rev-vdW-DF2 run on ordered GaSe₀.₅S₀.₅ (P-3m1) finished: computed smallest valence-to-conduction band gap at the same k-point = 1.029 eV
r2SCAN run on Ru₂SbTe₃ (Pm), 99Ru Mössbauer effect finished: mean isomer shift δ with respect to metallic ruthenium = -0.53 mm/s
r2SCAN run on h-terbium indate (remark: signs depend on the cell's orientation) finished: ionic Pockels coefficient r33 = -1.07 pm/V, ionic Pockels coefficient r51 = 0.55 pm/V, ionic Pockels coefficient r13 = 0.00 pm/V
r²SCAN with HSE06 band edges run on perovskite yttrium scandate, vacancy on the Y sublattice finished: zero-phonon line energy E_ZPL for capture of an electron by the defect with charge -2 = 4.74 eV, Franck-Condon shift dFC for capture of an electron by a center of charge -2 = 1.13 eV, mean phonon energy ħω for electron capture at q = -2 = 56 meV, HR factor S, lower limit (e⁻ capture, charge state -2) = 20.1, classical electron capture barrier for charge state -2 = 2.88 eV, peak photon energy emitted if electron capture by the -2 charge state is radiative = 3.61 eV
r²SCAN+rVV10 run on SnTe5 (C2/m) finished: bulk resistivity times mean free path along the axis where the product is largest = 92.5 ×10⁻¹⁶ Ω m²
r2SCAN run on melt-quenched amorphous Fe₈₁B₁₂Ni₇ (remark: a learned potential made the glass) finished: gravimetric density = 7.543 g/cm³, average atomic coordination = 12.31, mean nearest-neighbour bond distance = 2.508 Å, formation energy per atom = 0.070 eV per atom
r²SCAN+rVV10 run on Al(NO₃)₃·6H₂O (C2/c) finished: hole effective mass at 3° from [101] = 29 m_e
r2SCAN run on zinc orthostannate(310) surface (Cmmm), outermost layer half a plane of O, subsurface Zn, half a plane of O and Sn, from the bulk band edges finished: CBM depth below vacuum = 6.5 eV [experiment: Zn2SnO4 (Fd-3m): surface electron affinity = 4.33 eV]
r²SCAN+rVV10 run on K₂SiAs₂ (Ibam) finished: shear modulus of elasticity = 11.9 GPa, elastic modulus = 30.9 GPa, Poisson's ratio ν = 0.30, volumetric mass density = 2.94 g/cm³, hydrostatic bulk modulus = 25.3 GPa, universal anisotropy factor AU = 3.1
r2SCAN run on Al₃ZnLa₄ (R-3m) finished: density of states at the Fermi energy = 0.65 per eV per atom
r²SCAN+U+rVV10 run on FeAgBrCl₃ (P1) finished: 3p orbital population per Cl atom (occupied states) = 5.5, band center ε_3p − E_VBM of occupied Cl states = -2.37 eV
r²SCAN + spin-orbit coupling run on holmium oxysulfide (P-3m1), conduction electrons finished: Seebeck coefficient at 300 K and a carrier concentration of 1e+18 cm⁻³ = -498 μV/K, Seebeck coefficient at 300 K and a carrier concentration of 1e+19 cm⁻³ = -302 μV/K, Seebeck coefficient at 300 K and a carrier concentration of 1e+20 cm⁻³ = -127 μV/K, Seebeck coefficient at 300 K and a carrier concentration of 1e+21 cm⁻³ = -39 μV/K
r2SCAN run on Mg₂RhO₅B (Pbam) finished: C11 = 316 GPa, C12 = 108 GPa, C13 = 111 GPa, C22 = 409 GPa, C23 = 73.5 GPa, C33 = 284 GPa
r2SCAN run on MgRbAs₃O₆ (R3) finished: CBM effective mass = 0.96 m_e
r2SCAN run on Ga₂Ni₂CoGe (Ama2) finished: ρph(300 K) along the most conductive axis = 5.19 μΩ cm
PBEsol + spin-orbit coupling run on BiPd (P6₃/mmc) finished: rms Fermi velocity √⟨v_F²⟩ = 0.78 ×10⁶ m/s, logarithmic average phonon frequency ω_log = 8.4 meV, coupling-weighted RMS phonon energy = 10 meV, λ⟨(ħω)²⟩ = 48 meV², phonon energy at which the cumulative electron-phonon coupling λ(ω) reaches half its total = 8.6 meV, ħω_max = 24 meV
HSE06 run on Ag2ZnSiS4 (Pmn21), S vacancy, site 2a at 0 0.39 0.85 finished: transition level ε(+2/0) measured from the VBM = 0.47 eV, transition level ε(+2/0) measured down from the CBM = 2.07 eV, transition level ε(0/-1) measured from the VBM = 2.27 eV, transition level ε(0/-1) measured down from the CBM = 0.27 eV, transition level ε(-1/-2) measured from the VBM = 2.34 eV, transition level ε(-1/-2) measured down from the CBM = 0.20 eV
HSE06 run on Cs2ThBr5Cl (I4mm) finished: computed Eg^dir = 5.24 eV, computed band gap including spin-orbit coupling = 5.11 eV, computed minimum direct band gap with spin-orbit coupling = 5.11 eV
r²SCAN+rVV10 with HSE06 band edges run on calcium oxide (100) on a Ca₃Ti₂O₇(100) substrate finished: hole barrier from CaO into Ca₃Ti₂O₇ = 0.03 eV, electron barrier from Ca₃Ti₂O₇ into CaO = 1.31 eV
r²SCAN+U run on clinopyroxene FeCaGe₂O₆ finished: C44 = 51.5 GPa, C55 = 36.6 GPa, C66 = 24.5 GPa, C15 = 12.3 GPa, C25 = 2.5 GPa, C35 = 12.6 GPa
r2SCAN run on ZrSbSe (Immm) finished: plasma frequency ωp = 1.47 eV, root-mean-square Fermi velocity = 3.43 ×10⁵ m/s, ρλ = 91.4 ×10⁻¹⁶ Ω m², lowest Drude plasma frequency = 0.77 eV, max. plasma freq. = 2.24 eV, ρ × λ (best axis) = 42.0 ×10⁻¹⁶ Ω m²
r2SCAN run on LiCs₂PO₄ (Cmc2₁) finished: shear modulus of elasticity = 15 GPa, elastic modulus = 39 GPa
r2SCAN run on Cu₈Sc (I4/mmm) finished: interband imaginary permittivity ε″ at 3 eV = 14, interband imaginary permittivity ε″ at 5 eV = 5.3
PBEsol run on Cu₅Ge (R32), neutral N at an interstitial site, 24 atoms per supercell finished: mean density of states in a window of roughly ±0.4 eV centred on EF = 0.287 states/eV per atom
r²SCAN with HSE06 band edges run on neodymium gallium borate (R32), Si-on-B substitution, Wyckoff site 9e at 0.44, 0, 0.5, growth conditions giving the lowest defect formation energy (remark: further charges may be stable) finished: ΔEf(q = +1) with the Fermi energy at the VBM = -1.96 eV, ΔEf(q = -1) with the Fermi energy at the VBM = 7.88 eV
r2SCAN run on ErCsP₂O₇ (P2₁/c) finished: vib. free energy (50 K) = 84 meV atom⁻¹, vib. free energy (100 K) = 82 meV atom⁻¹, vib. free energy (200 K) = 70 meV atom⁻¹, vib. free energy (298 K) = 51 meV atom⁻¹, vib. free energy (600 K) = -39 meV atom⁻¹, vib. free energy (1000 K) = -210 meV atom⁻¹
r2SCAN run on Cs3NaTc2O8 (C2/m) finished: energy above the ground-state hull = 14 meV atom⁻¹, energy of cohesion = 4.58 eV per atom, volumetric mass density = 4.38 g/cm³
r2SCAN run on ScIn5O4 (P-3m1) finished: average volume per atom = 18 Å^3/atom
a dielectric-dependent hybrid + spin-orbit coupling run on SrSnO3/Ba0.5Ca0.5ZrO3 on Ba0.5Ca0.5ZrO3(001) finished: hole barrier from SrSnO₃ into Ba₀.₅Ca₀.₅ZrO₃ = -0.084 eV, computed band gap Eg of SrSnO₃ = 4.030 eV, computed band gap Eg of Ba₀.₅Ca₀.₅ZrO₃ = 5.555 eV
PBE+D3 run on hexagonal iron germanide (P6/mmm) finished: E_f = -0.2 eV per atom
r²SCAN+rVV10 shifted to the HSE06 gap run on PtTl₂I₄ (P4/mmm) finished: computed absorption edge offset above Eg = 1.54 eV, threshold energy for direct absorption of 10 per micrometer = 3.49 eV, direct contribution to the absorption coefficient at 589 nm = 0.030 per μm, ideal solar cell efficiency for a 0.5 μm thick absorber with direct absorption only = 3.7 %
PBEsol run on CrCdF₆ (R-3) finished: largest local magnetic moment (spin contribution) = 1.696 Bohr magnetons